{"compound": "CrMoSiO6", "space_group": "P42nm", "method": "r²SCAN+U", "conventional cell volume [Å³]": 171.9, "number of atoms in the cell": 18, "volume per atom [Å³]": 9.550}
{"compound": "Ca₂ZnGa₂", "space_group": "Cmcm", "method": "r²SCAN+rVV10", "volume of the conventional unit cell [Å³]": 453.0, "number of atoms in the cell": 20}
{"compound": "V₁₁Ru", "space_group": "Immm", "method": "DFT-r2SCAN", "unit cell volume (24 atoms) [Å³]": 316.8}
{"compound": "Ti₃Pt₂PdZn₂Al", "space_group": "Amm2", "method": "MACE-MPA-0 (machine-learned potential)", "cell volume [Å³]": 279.3, "number of formula units Z": 2}
{"compound": "Cr2NbO6", "space_group": "P42/mnm", "method": "r²SCAN+U", "unit-cell volume [Å³]": 186.8, "number of atoms in the cell": 18, "volume per atom [Å³]": 10.38}
{"compound": "TiAg", "space_group": "I4₁/amd", "method": "PET-OMat-S (machine-learned potential)", "unit cell volume (8 atoms) [Å³]": 138.7}
{"compound": "Mg₃GeN", "space_group": "Pm-3m", "method": "DFT-PBEsol", "unit cell volume (5 atoms) [Å³]": 76.05}
{"compound": "InGa₃S₂Se₄", "space_group": "Cm", "method": "DFT-PBEsol", "volume of the unit cell [Å³]": 571.9, "number of formula units Z": 2, "volume per atom [Å³]": 28.59}
{"compound": "CsK2I3", "space_group": "P-3m1", "method": "PET-OMat-S (machine-learned potential)", "unit cell volume (6 atoms) [Å³]": 305.1, "volume per atom [Å³]": 50.85}
{"compound": "Hf₂W₃NiSi₃", "space_group": "Amm2", "method": "DFT-r2SCAN", "conventional cell volume [Å³]": 272.2, "number of formula units Z": 2}
{"compound": "BiBeHBO4(OH)", "space_group": "Cc", "method": "r²SCAN+rVV10", "volume of the unit cell [Å³]": 371.6, "number of atoms in the cell": 40}
{"compound": "PtCoNiCu₃", "space_group": "Cm", "method": "DFT-r2SCAN", "unit cell volume [Å³]": 289.8, "number of atoms in the cell": 24}